SrLa2Se4 in I-42d, electrons by HSE06 + SOC => Seebeck coefficient at room temperature and a carrier concentration of 1e+18 cm⁻³ -413 μV/K, Seebeck coefficient at room temperature and a carrier concentration of 1e+19 cm⁻³ -226 μV/K, Seebeck coefficient at room temperature and a carrier concentration of 1e+20 cm⁻³ -106 μV/K, Seebeck coefficient at room temperature and a carrier concentration of 1e+21 cm⁻³ -78 μV/K
Hf$_2$ZrPd$_4$Sb$_4$ in I-42m, hole transport by r2SCAN + SOC (remark: The undoped crystal's own electrons and holes change the coefficient by 10 μV/K or more up to 10¹⁹ per cm³ at 900 K, and the second set's often at heavier doping and lower temperature too. Those values hang on the gap, and on giving electrons and holes the same relaxation time. HSE06 gives these bands a gap of 0.93 eV) => Seebeck coefficient at room temperature and a carrier concentration of 1e+18 cm⁻³ 582 μV/K, Seebeck coefficient at room temperature and a carrier concentration of 1e+19 cm⁻³ 388 μV/K, Seebeck coefficient at room temperature and a carrier concentration of 1e+20 cm⁻³ 213 μV/K, Seebeck coefficient at room temperature and a carrier concentration of 1e+21 cm⁻³ 70 μV/K
PdGeS in Pca2$_1$, electrons in the conduction band by r2SCAN + SOC (remark: The undoped crystal's own electrons and holes change the coefficient by 10 μV/K or more up to 10¹⁹ per cm³ at 600 K and up to 10²⁰ at 900 K, and the second set's often at heavier doping and lower temperature too. Those values hang on the gap, and on giving electrons and holes the same relaxation time. r2SCAN usually makes a gap too narrow. HSE06 gives these bands a gap of 0.46 eV) => Seebeck coefficient at room temperature and a carrier concentration of 1e+18 cm⁻³ -374 μV/K, Seebeck coefficient at room temperature and a carrier concentration of 1e+19 cm⁻³ -194 μV/K, Seebeck coefficient at room temperature and a carrier concentration of 1e+20 cm⁻³ -70 μV/K, Seebeck coefficient at room temperature and a carrier concentration of 1e+21 cm⁻³ -36 μV/K
K$_2$UGeO$_6$ in P4$_2$/m, electrons in the conduction band by r2SCAN + SOC (remark: The electrons are so heavy that they may hop rather than move in bands, which the calculation assumes) => Seebeck coefficient at room temperature and a carrier concentration of 1e+18 cm⁻³ -793 μV/K, Seebeck coefficient at room temperature and a carrier concentration of 1e+19 cm⁻³ -595 μV/K, Seebeck coefficient at room temperature and a carrier concentration of 1e+20 cm⁻³ -396 μV/K, Seebeck coefficient at room temperature and a carrier concentration of 1e+21 cm⁻³ -191 μV/K
Hf$_2$ZrGeO$_8$ in I-42m, hole transport by HSE06 + SOC => Seebeck coefficient at room temperature and a carrier concentration of 1e+18 cm⁻³ 681 μV/K, Seebeck coefficient at room temperature and a carrier concentration of 1e+19 cm⁻³ 484 μV/K, Seebeck coefficient at room temperature and a carrier concentration of 1e+20 cm⁻³ 293 μV/K, Seebeck coefficient at room temperature and a carrier concentration of 1e+21 cm⁻³ 149 μV/K
Na2MgGeO4 in Pc, holes by HSE06 + SOC (remark: The holes are so heavy that they may hop rather than move in bands, which the calculation assumes) => Seebeck coefficient at room temperature and a carrier concentration of 1e+18 cm⁻³ 770 μV/K, Seebeck coefficient at room temperature and a carrier concentration of 1e+19 cm⁻³ 572 μV/K, Seebeck coefficient at room temperature and a carrier concentration of 1e+20 cm⁻³ 375 μV/K, Seebeck coefficient at room temperature and a carrier concentration of 1e+21 cm⁻³ 188 μV/K
MgZrN2 in I41/amd, electrons by HSE06 + SOC => Seebeck coefficient at room temperature and a carrier concentration of 1e+18 cm⁻³ -369 μV/K, Seebeck coefficient at room temperature and a carrier concentration of 1e+19 cm⁻³ -182 μV/K, Seebeck coefficient at room temperature and a carrier concentration of 1e+20 cm⁻³ -53 μV/K
GeSb$_4$S$_7$ in P2$_1$/m, hole transport by r2SCAN + SOC (remark: The undoped crystal's own electrons and holes change the coefficient by 10 μV/K or more up to 10¹⁸ per cm³ at 900 K, and the second set's often at heavier doping and lower temperature too. Those values hang on the gap, and on giving electrons and holes the same relaxation time. r2SCAN usually makes a gap too narrow. HSE06 gives these bands a gap of 1.58 eV) => Seebeck coefficient at room temperature and a carrier concentration of 1e+18 cm⁻³ 553 μV/K, Seebeck coefficient at room temperature and a carrier concentration of 1e+19 cm⁻³ 356 μV/K, Seebeck coefficient at room temperature and a carrier concentration of 1e+20 cm⁻³ 169 μV/K, Seebeck coefficient at room temperature and a carrier concentration of 1e+21 cm⁻³ 48 μV/K